Computed values

Crystal	Symmetry	Functional	Magnetisation [T]	Spin polarisation at Fermi level [%]
rutile vanadium dioxide	No. 136	r²SCAN	0.40	100
Rb₃TlPu₃Se₈	No. 166	r2SCAN+rVV10	0.33	92